{"formula": "CsHTe", "sg": "P21/m", "xc": "PBEsol+D4", "cell volume (6 atoms) [Å³]": 212.7, "volume per atom [Å³]": 35.44}
{"formula": "Cs2Mo3Te4", "sg": "Pm-3m", "xc": "DFT-r2SCAN", "cell volume (Z = 2) [Å³]": 657.9}